When Ca2NH (R-3m, rhombohedral) (gap: HSE06, wavelength: 589, thickness: 500) is calculated with an independent-particle absorption spectrum (r2SCAN, shifted to HSE06's gap), the reciprocal dispersive power is 10.9.